DFT results

According to r²SCAN shifted to the HSE06 gap with spin–orbit coupling, Cs2BiSb2 [Fmmm] has a calculated offset of the absorption onset above the band gap of 0.07 eV, a threshold energy for direct absorption of 10 per micrometer of 0.95 eV, a linear absorption coefficient (direct transitions, 589 nm) of 16 per μm and a theoretical maximum power conversion efficiency of a 0.5 μm thick solar cell from direct absorption of 9.6 %. At the DFT-r2SCAN level, MgAg2Al2 [C2/m] shows an elastic constant C46 of 1.1 GPa. At the r²SCAN+rVV10 level, C11H6ClMnO4S [P-1] shows an elastic constant C24 of 0.5 GPa, an elastic constant C25 of 0.2 GPa, an elastic constant C26 of 1.1 GPa, an elastic constant C34 of 6.3 GPa, an elastic constant C35 of -1.9 GPa and an elastic constant C36 of 1.6 GPa. At the DFT-r2SCAN level, a BaZn2Si2O7(111) slab [Cmcm] (top layer Ba, then 2 O, from the bulk band edges) shows an E_vac − E_CBM of 1.71 eV. According to DFT-r2SCAN, Mg2TiGa [P4/mmm] has a plasma frequency of 2.51 eV, an RMS Fermi velocity of 4.46 ×10⁵ m/s, a product of electrical resistivity ρ and carrier mean free path λ of 38.7 ×10⁻¹⁶ Ω m², a lowest free-carrier plasma energy of 1.53 eV, an ωp,max of 2.87 eV and a resistivity–mean free path product along the best axis of 31.2 ×10⁻¹⁶ Ω m². At the DFT-r2SCAN level, AgCu2SiSe4 [I-42m] shows a plasma frequency of 2.33 eV, an RMS Fermi velocity of 2.20 ×10⁵ m/s, a product of electrical resistivity ρ and carrier mean free path λ of 22.4 ×10⁻¹⁶ Ω m², a lowest free-carrier plasma energy of 2.14 eV, an ωp,max of 2.41 eV and a resistivity–mean free path product along the best axis of 20.3 ×10⁻¹⁶ Ω m². According to DFT-r2SCAN, Na2Mg2PBi [P4mm] (remark: doubtful) has a hole eff. mass (directional harmonic avg.) of 0.429 m0. At the RPA+ on r²SCAN's orbitals level, chromium diffusing interstitially in zincblende ZnS (q = +1, unpaired electrons: 5) (remark: this method missed its lab check) shows a migration energy for three-dimensional diffusion of 0.58 eV. At the DFT-r2SCAN level, Ti2Cr4Si5 [Ibam] shows a n(Ti 3d) per atom summed over filled states of 3.0, a mean energy of the filled titanium 3d states measured from the Fermi level of -2.30 eV, a n(Cr 3d) per atom summed over filled states of 5.4, a mean energy of the filled chromium 3d states measured from the Fermi level of -2.32 eV, a n(Si 3p) per atom summed over filled states of 2.9 and a mean energy of the filled silicon 3p states measured from the Fermi level of -4.29 eV. At the DFT-r2SCAN level, In3Sn [I4/mmm] shows a bare Drude plasma energy of 9.69 eV, a minimum Drude plasma frequency over polarization directions of 9.42 eV, a lowest plasmon energy of 11.53 eV, a plasmonic quality factor −ε1/ε2 at 633 nm of 2.0, a fraction of incident sunlight absorbed by an opaque specimen of 11 % and a VLT (10 nm film) of 13 %. At the DFT-r2SCAN level, MnRhCu2 [P4/mmm] shows an interband ε2 at 0.5 eV of 62, an interband ε2 at 0.75 eV of 34, an interband ε2 at 1 eV of 33, an interband ε2 at 1.25 eV of 26, an interband ε2 at 1.5 eV of 33 and an interband ε2 at 2 eV of 31. According to r²SCAN with HSE06 band edges, C_i in alpha-Al2O3 (remark: further charges may be stable) has a (0/−) thermodynamic transition level above the valence band edge of 4.89 eV, a (0/−) thermodynamic transition level below the conduction band edge of 3.20 eV, a (−/2−) thermodynamic transition level above the valence band edge of 5.61 eV and a (−/2−) thermodynamic transition level below the conduction band edge of 2.48 eV.